We ran DFT-r2SCAN on BaCu5In (space group I-4m2) and found that its hyperbolic bandwidth is 0.00 eV and its ⟨ε2^inter⟩ (800–2500 nm) is 45. We ran DFT-r2SCAN on Sr3ScSn6 (space group R-3c) and found that its magnitude of CQ(Sc) is 1.18 MHz, its highest zero-field quadrupole resonance frequency of the Sc nuclei is 0.253 MHz, its zz component of the Sn electric-field-gradient tensor in its principal axis system is 10.6 ×10²¹ V/m² and its Sn quadrupolar asymmetry parameter ηQ is 0.48.